Computed values

| Crystal | Symmetry | Case | Functional | Remark | Result |
|---|---|---|---|---|---|
| molybdenum dinitride | Fd-3m | - | HSE06 hybrid DFT | without LO-TO splitting | highest zone-center phonon 1221 cm-1 |
| K3P | P63/mmc | +3.6% biaxial strain in the (0001) plane | DFT (PBEsol) | - | lowest optical phonon at the zone centre (negative if imaginary) 52.07 cm⁻¹ |
| Gd2OS2 | P2_1/c | temp. 600 K | r2SCAN meta-GGA | - | frequency below which heat is carried in 100 nm grains (50%) 52 cm-1; frequency below which heat is carried in 100 nm grains (90%) 153 cm-1 |
| Zr3ON | R-3 | - | r2SCAN meta-GGA | - | highest mode slope 4.1 cm-1/GPa; highest mode Gruneisen parameter 1.52; least Gruneisen parameter of modes from 50 cm-1 1.1; bulk modulus 194 GPa |